cubic SrSnO3 (Pm-3m) was studied in MACE-MPA-0+D3(BJ) (machine-learned potential), where its volume of the unit cell (5 atoms) equals 68.08 Å³.
Within PET-OMAD-S (machine-learned potential), In4PAsSb2 (C2) is found to have a conventional cell volume of 486.2 Å³ and a number of formula units Z of 2.